First-principles data

crystal & space group & theory & remark & result & observed \\
\hline
Ca2YNi4Ga2 & C2/m & r2SCAN meta-GGA & - & energy above hull 48 meV/atom; cohesive energy 4.02 eV/atom; states at Fermi level 0.62 per eV per atom; unenhanced Sommerfeld coefficient 13.23 mJ/(mol K²); density 5.57 g/cm³ & - \\
SrPtSi3 & I4mm & r2SCAN meta-GGA & - & energy above hull 0.0 meV/atom; cohesive energy 4.99 eV/atom; states at Fermi level 0.29 per eV per atom; unenhanced Sommerfeld coefficient 3.50 mJ/(mol K²); density 6.59 g/cm³; formation energy with spin-orbit coupling -0.686 eV/atom & - \\
NiVAs & P-62m & PBEsol+DMFT & - & electronic heat capacity coefficient γ 12.966 mJ/(mol K²) & - \\
ScFe6Si6 & P6/mmm & r2SCAN meta-GGA & - & energy above hull 5 meV/atom; cohesive energy 5.00 eV/atom; states at Fermi level 0.38 per eV per atom; unenhanced Sommerfeld coefficient 11.7 mJ/(mol K²); density 5.60 g/cm³ & - \\
Cr₃InMg₂S₈ & R-3m & r2SCAN meta-GGA & - & vibrational entropy (50 K) 21 J/(mol K); vibrational entropy (100 K) 85 J/(mol K); vibrational entropy (200 K) 232 J/(mol K); vibrational entropy (298 K) 347 J/(mol K); vibrational entropy (600 K) 575 J/(mol K); vibrational entropy (1000 K) 750 J/(mol K) & - \\
ScNi12B6 & R-3m & r2SCAN meta-GGA & - & energy above hull 20 meV/atom; cohesive energy 5.46 eV/atom; states at Fermi level 0.48 per eV per atom; unenhanced Sommerfeld coefficient 21.3 mJ/(mol K²); density 7.36 g/cm³ & - \\
ZnPd₆V & P4/mmm & r2SCAN meta-GGA & - & energy above hull 0.0 meV/atom; cohesive energy 4.18 eV/atom; states at Fermi level 0.59 per eV per atom; unenhanced Sommerfeld coefficient 11.20 mJ/(mol K²); density 10.83 g/cm³ & - \\
Al₉Ag₂Y₃ & Immm & r2SCAN meta-GGA & - & energy above hull 14 meV/atom; cohesive energy 4.02 eV/atom; states at Fermi level 0.28 per eV per atom; unenhanced Sommerfeld coefficient 9.2 mJ/(mol K²); density 4.46 g/cm³ & - \\
ZnAg₃Sr₄ & Pmm2 & r2SCAN meta-GGA & - & energy above hull 0.0 meV/atom; cohesive energy 2.42 eV/atom; states at Fermi level 0.57 per eV per atom; unenhanced Sommerfeld coefficient 10.64 mJ/(mol K²); density 4.85 g/cm³ & - \\
TaRuSr₂O₆ & Fm-3m & r2SCAN meta-GGA & - & energy above hull 20 meV/atom; cohesive energy 6.24 eV/atom; states at Fermi level 0.32 per eV per atom; unenhanced Sommerfeld coefficient 7.6 mJ/(mol K²); density 7.27 g/cm³; formation energy with spin-orbit coupling -2.748 eV/atom & - \\
ZnNiIrY₂ & Imm2 & PBEsol+DMFT & - & electronic heat capacity coefficient γ 7.225 mJ/(mol K²) & - \\
scheelite-type MoSrO₄ & I4₁/a & r²SCAN, quasi-harmonic to first order, at constant pressure, with the electrons' part, if any & - & heat capacity at constant pressure at 300 K by r2SCAN 115.8 J/(mol K) & heat capacity = 117.1 J/(mol K) (298 K) \\
Zr3Mn6P5 & Pmmn & r2SCAN meta-GGA & - & energy above hull 97 meV/atom; cohesive energy 4.67 eV/atom; states at Fermi level 0.50 per eV per atom; unenhanced Sommerfeld coefficient 16.4 mJ/(mol K²); density 6.37 g/cm³ & - \\
In₃Pd₄Ca & P4/mmm & r2SCAN meta-GGA & - & energy above hull 40 meV/atom; cohesive energy 3.85 eV/atom; states at Fermi level 0.38 per eV per atom; unenhanced Sommerfeld coefficient 7.20 mJ/(mol K²); density 9.21 g/cm³ & - \\
TaHoCa₂O₆ & P2₁/c & r2SCAN meta-GGA & - & vibrational entropy (50 K) 14 J/(mol K); vibrational entropy (100 K) 56 J/(mol K); vibrational entropy (200 K) 144 J/(mol K); vibrational entropy (298 K) 217 J/(mol K); vibrational entropy (600 K) 370 J/(mol K); vibrational entropy (1000 K) 493 J/(mol K) & - \\
AlAg₂F₆ & P2₁/c & r2SCAN meta-GGA & - & energy above hull 42 meV/atom; cohesive energy 4.01 eV/atom; states at Fermi level 0.19 per eV per atom; unenhanced Sommerfeld coefficient 3.96 mJ/(mol K²); density 4.69 g/cm³ & - \\
D022 Al₃Nb & - & r2SCAN meta-GGA & - & isochoric heat capacity (50 K) 7.6 J/(mol K); isochoric heat capacity (100 K) 36.8 J/(mol K); isochoric heat capacity (200 K) 73.6 J/(mol K); isochoric heat capacity (298 K) 86.4 J/(mol K); isochoric heat capacity (600 K) 96.4 J/(mol K); isochoric heat capacity (1000 K) 98.4 J/(mol K) & - \\
BiPbNa & Cmc2₁ & r²SCAN+rVV10 & - & energy above hull 1 meV/atom; cohesive energy 2.52 eV/atom; states at Fermi level 0.20 per eV per atom; unenhanced Sommerfeld coefficient 1.38 mJ/(mol K²); density 7.68 g/cm³; formation energy with spin-orbit coupling -0.262 eV/atom & - \\
GeS & P2₁/m & r²SCAN+rVV10 & - & vibrational entropy (50 K) 7.6 J/(mol K); vibrational entropy (100 K) 22.4 J/(mol K); vibrational entropy (200 K) 47.6 J/(mol K); vibrational entropy (298 K) 65.4 J/(mol K); vibrational entropy (600 K) 98.8 J/(mol K); vibrational entropy (1000 K) 124.0 J/(mol K) & GeS (Pnma): standard entropy = 17 cal/(mol K) (298.15 K) \\
HfZrC2 & P4/mmm & PET-OMAD-S (machine-learned potential) & - & entropy at 298.15 K 76.56 J/(mol K) & - \\
rock-salt TiN & - & r²SCAN+DMFT at 600 K with a fixed double counting & - & magnetic ions' share of the states at the poorer edge of the gap by DMFT, taken as 0 if there is no gap or a wide band sets it 0.00 %; electronic heat capacity coefficient by DMFT 2.2 mJ/(mol K²) & Sommerfeld coefficient = 3.3 mJ/(mol K²) (B1, low-temperature specific heat) \\
GaRuMg & Pmmm & r2SCAN meta-GGA & - & energy above hull 43 meV/atom; cohesive energy 3.87 eV/atom; states at Fermi level 0.35 per eV per atom; unenhanced Sommerfeld coefficient 2.49 mJ/(mol K²); density 5.93 g/cm³ & - \\
a-Si₀.₇₆Sr₀.₁₄Al₀.₀₅B₀.₀₅O₁.₈₁ & - & r²SCAN+rVV10 & a learned potential made the glass & vibrational entropy at 300 K 1.89 k_B per atom; zero-point energy 99.3 meV/atom & - \\
Pd₇MnAs₂ & I4/mmm & r2SCAN meta-GGA & - & energy above hull 19 meV/atom; cohesive energy 4.17 eV/atom; states at Fermi level 0.36 per eV per atom; unenhanced Sommerfeld coefficient 8.5 mJ/(mol K²); density 9.87 g/cm³ & - \\
Fe₇Rh & Fm-3m & PBEsol+DMFT & - & electronic heat capacity coefficient γ 189.52 mJ/(mol K²) & - \\
Ru₂TaP₂ & P-3m1 & PBEsol+DMFT & - & electronic heat capacity coefficient γ 9.285 mJ/(mol K²) & - \\
Sr₆Se₅S & C2/m & r²SCAN+rVV10 & - & isochoric heat capacity (50 K) 119 J/(mol K); isochoric heat capacity (100 K) 227 J/(mol K); isochoric heat capacity (200 K) 278 J/(mol K); isochoric heat capacity (298 K) 289 J/(mol K); isochoric heat capacity (600 K) 296 J/(mol K); isochoric heat capacity (1000 K) 299 J/(mol K) & - \\
Bi₂Ti₂MgHf & I4mm & PBEsol+DMFT & - & electronic heat capacity coefficient γ 9.030 mJ/(mol K²) & - \\
SnCuSb₂ & I-42d & r²SCAN+rVV10 & - & energy above hull 91 meV/atom; cohesive energy 3.21 eV/atom; states at Fermi level 0.53 per eV per atom; unenhanced Sommerfeld coefficient 4.96 mJ/(mol K²); density 6.08 g/cm³; formation energy with spin-orbit coupling 0.081 eV/atom & - \\
Cu₂YGe₂ & I4/mmm & r2SCAN meta-GGA & - & energy above hull 0.0 meV/atom; cohesive energy 4.49 eV/atom; states at Fermi level 0.22 per eV per atom; unenhanced Sommerfeld coefficient 2.60 mJ/(mol K²); density 7.19 g/cm³ & - \\
Ti₆CN₃ & P2₁/m & r2SCAN meta-GGA & - & energy above hull 108 meV/atom; cohesive energy 6.40 eV/atom; states at Fermi level 0.40 per eV per atom; unenhanced Sommerfeld coefficient 9.5 mJ/(mol K²); density 5.09 g/cm³ & - \\
Ni₂Sr₂As₂N & C2/m & PBEsol+DMFT & - & electronic heat capacity coefficient γ 11.165 mJ/(mol K²) & - \\